DFT results

hexagonal InGdO3
functional: Boltzmann equation in the hybrid HSE06
remark: without scattering by spins
ratio of largest to smallest principal lattice thermal conductivity at room temperature from the phonon Boltzmann equation at the HSE06 level: 1.12
smallest principal value of the HSE06 BTE lattice thermal conductivity tensor at room temperature: 10.79 W/(m·K)
κl,avg (HSE06, T = 300 K): 11.2 W/(m·K)

Gd2MoO6 in C2/c
functional: Boltzmann equation in the hybrid HSE06
remark: without scattering by spins
ratio of largest to smallest principal lattice thermal conductivity at room temperature from the phonon Boltzmann equation at the HSE06 level: 1.34
phonon thermal conductivity κph at room temperature in the direction of poorest heat conduction, calculated with HSE06: 1.99 W/(m·K)
orientationally averaged κph at room temperature from the BTE with HSE06 force constants: 2.24 W/(m·K)